1. Lu2Hf2O7 (lutetium hafnate) (C2/m, monoclinic): r2SCAN meta-GGA volume of the conventional unit cell 343.4 Å³, number of atoms in the cell 22